Task: estimate the r²SCAN+rVV10 result for KCu2InCl8 in P-1, no. 2.
Answer: mean electron effective mass 14.00 electron masses

Task: estimate the r²SCAN result for LiAgF5 in I-4, no. 82.
Answer: bulk modulus 33 GPa

Q: What does HSE06 give for Tl2TbTmS4 in P2/m, no. 10 (remark: 4f levels left out)?
A: The calculated band gap is 1.90 eV.

Q: What does r²SCAN give for NiPd3Ge2 in Ibam, no. 72?
A: The width of hyperbolic range is 0.00 eV and the mean interband ε2 from 800 to 2500 nm is 38.

Task: estimate the SCAN result for Hf substituting for Nb in ZrNbV2Ge2 in P4mm (1 in 4) (remark: doubtful: it includes the strain energy of another functional's geometry).
Answer: substitution energy -0.38 eV

Q: What does r²SCAN+rVV10 give for KIn3Cl6 in P21/c, no. 14?
A: The volume is 28.9 Å³ per atom.

Q: What does r²SCAN+rVV10 give for orthorhombic GeS in Pnma?
A: The exfoliation energy is 29.7 meV/Å² and the exfoliation energy without the dispersion term is 12.55 meV/Å².

Q: What does r²SCAN and r²SCAN+rVV10 give for CH3NH3AsO2·H2O in P21, no. 4 (remark: signs depend on the cell's orientation)?
A: The Pockels coefficient (r61) is -0.12 pm/V and the Pockels coefficient (r41) is -0.09 pm/V.

Q: What does SevenNet-0 (machine-learned potential) give for Sr4Sn3O10 in I4/mmm, no. 139?
A: The volume is 14.5 Å³ per atom.

Q: What does r²SCAN with HSE06 band edges give for a Ho self-interstitial (Ho(i)) in HoCuS2 in Pnma, no. 62 (remark: 4f levels left out)?
A: The transition level above valence band (+3/+2) is 1.66 eV, the transition level below conduction band (+3/+2) is 0.97 eV, the transition level above valence band (+2/+1) is 2.15 eV, the transition level below conduction band (+2/+1) is 0.47 eV, the transition level above valence band (+1/0) is 2.37 eV and the transition level below conduction band (+1/0) is 0.26 eV.

Q: What does r²SCAN give for Zn4VS5 in P1, no. 1?
A: The bulk modulus is 73 GPa.

Task: estimate the r²SCAN result for SrCa4Pd2 in P21/m, no. 11.
Answer: field gradient Vzz (Sr) 3.04 ×10²¹ V/m², field gradient's asymmetry (Sr) 0.73, quadrupole coupling size (Sr) 22.4 MHz and highest NQR line (Sr) 3.57 MHz